- Lu2Ni4InSi3 (P-4m2): r2SCAN meta-GGA (remark: doubtful) extinction coefficient at 589 nm 2.418
- Sr$_{4}$Al$_{2}$Ge$_{2}$AsP (Pm): HSE06 hybrid DFT (remark: doubtful) extinction coefficient at 589 nm 1.144